Computed values

1. CsTiO6Cl (P312): PBEsol unit cell volume (9 atoms) 137.1 Å³, volume per atom 15.23 Å³
2. Ca3SeTe2 (P-3m1): r2SCAN conventional cell volume 181.6 Å³, number of formula units Z 1